First-principles data

CrSeS [P63mc], calculated at 300 K by r2SCAN+rVV10 => upper cut-off frequency enclosing 50% of the integrated spectral thermal conductivity κ(ω) for 100 nm grains 88 cm-1, upper cut-off frequency enclosing 90% of the integrated spectral thermal conductivity κ(ω) for 100 nm grains 144 cm-1
KLaGeS4 [P21], at 300 K by r2SCAN+rVV10 => upper cut-off frequency enclosing 50% of the integrated spectral thermal conductivity κ(ω) for 100 nm grains 36 cm-1, upper cut-off frequency enclosing 90% of the integrated spectral thermal conductivity κ(ω) for 100 nm grains 173 cm-1
Cd2SeS [P-4m2], at 300 K by r2SCAN+rVV10 => upper cut-off frequency enclosing 50% of the integrated spectral thermal conductivity κ(ω) for 100 nm grains 38 cm-1, upper cut-off frequency enclosing 90% of the integrated spectral thermal conductivity κ(ω) for 100 nm grains 101 cm-1
Ba2HOAt [C2/m], calculated at 600 K by r2SCAN+rVV10 => upper cut-off frequency enclosing 50% of the integrated spectral thermal conductivity κ(ω) for 100 nm grains 44 cm-1, upper cut-off frequency enclosing 90% of the integrated spectral thermal conductivity κ(ω) for 100 nm grains 342 cm-1
C2H6N4O4PRb [Fdd2], calculated at 300 K by r2SCAN+rVV10 => upper cut-off frequency enclosing 50% of the integrated spectral thermal conductivity κ(ω) for 100 nm grains 45 cm-1
FeAuO4 [I41md], calculated at 300 K by r2SCAN+U => upper cut-off frequency enclosing 50% of the integrated spectral thermal conductivity κ(ω) for 100 nm grains 97 cm-1, upper cut-off frequency enclosing 90% of the integrated spectral thermal conductivity κ(ω) for 100 nm grains 186 cm-1
TmWO4Cl [P-1], calculated at 300 K by r²SCAN => upper cut-off frequency enclosing 50% of the integrated spectral thermal conductivity κ(ω) for 100 nm grains 49 cm-1, upper cut-off frequency enclosing 90% of the integrated spectral thermal conductivity κ(ω) for 100 nm grains 221 cm-1
Sr2Bi2Se5 [P-3m1], calculated at 300 K by r2SCAN+rVV10 => upper cut-off frequency enclosing 50% of the integrated spectral thermal conductivity κ(ω) for 100 nm grains 49 cm-1, upper cut-off frequency enclosing 90% of the integrated spectral thermal conductivity κ(ω) for 100 nm grains 129 cm-1
half-Heusler LiGaSi, calculated at 300 K by r²SCAN => upper cut-off frequency enclosing 50% of the integrated spectral thermal conductivity κ(ω) for 100 nm grains 94 cm-1, upper cut-off frequency enclosing 90% of the integrated spectral thermal conductivity κ(ω) for 100 nm grains 165 cm-1
BaGa2GeS6 (BGGS) [P1], calculated at 600 K by r²SCAN => upper cut-off frequency enclosing 50% of the integrated spectral thermal conductivity κ(ω) for 100 nm grains 36 cm-1, upper cut-off frequency enclosing 90% of the integrated spectral thermal conductivity κ(ω) for 100 nm grains 171 cm-1
C14 TaCo2 [P63/mmc], at 300 K by r²SCAN => upper cut-off frequency enclosing 50% of the integrated spectral thermal conductivity κ(ω) for 100 nm grains 144 cm-1, upper cut-off frequency enclosing 90% of the integrated spectral thermal conductivity κ(ω) for 100 nm grains 230 cm-1
Mg14ZnNiO16 [P4/mmm], calculated at 300 K by r2SCAN+U => upper cut-off frequency enclosing 50% of the integrated spectral thermal conductivity κ(ω) for 100 nm grains 213 cm-1, upper cut-off frequency enclosing 90% of the integrated spectral thermal conductivity κ(ω) for 100 nm grains 430 cm-1